Computed values

Compound; Symmetry; Method; Spectrally averaged (400–700 nm) volume-normalised absorption of a small nanosphere in water [μm² per μm³]
PtMn3; P6_3/mmc; DFT (r2SCAN); 12.4